DFT results

ordered BeSnAs₁.₅P₀.₅ (space group C2), phosphorus vacancy defect (v_P) by DFT-HSE06 -> (+1/0) charge transition level above the VBM 0.52 eV, donor ionization energy (+1/0) 0.84 eV, acceptor ionization energy (0/-1) 0.84 eV, (0/-1) charge transition level below the CBM 0.52 eV
sodium nickel carbonophosphate (space group P2₁/m) by r²SCAN+U -> pressure derivative of the band gap 16.2 meV/GPa, computed change in band gap per unit volumetric strain -1.18 eV, computed direct band gap deformation potential ∂E_g,dir/∂ln V -1.13 eV, logarithmic derivative of the magnetic moment with respect to volume 0.01, inverse volume compressibility 72.5 GPa
ordered Ba₀.₅Sr₀.₅TiO₃ (space group Cm) by DFT-PBEsol -> E_f -3.21 eV/atom
CaO₂Zn (space group P3₁21), (101̄0) surface plane, 11.0 Å slab by DFT-HSE06 -> valence band maximum below the vacuum level 5.72 eV
IrRhZr₄ (space group I422), (110) surface plane, 2 Zr termination above Zr by DFT-r2SCAN -> vacuum work function 3.42 eV
Hf₄N₈Sc₃ (space group C2/m) by DFT-r2SCAN -> elastic tensor component C44 164 GPa, elastic tensor component C55 169 GPa, elastic tensor component C66 171 GPa, elastic tensor component C15 -10.5 GPa, elastic tensor component C25 2.0 GPa, elastic tensor component C35 -9.8 GPa
Sc4SeS3 (space group Cmmm) by DFT-r2SCAN -> room-temperature resistivity 43.0 μΩ·cm
trinickel boride (space group Pnma), (201) surface plane, ISPIN = 1 by DFT-r2SCAN -> vacuum work function 5.05 eV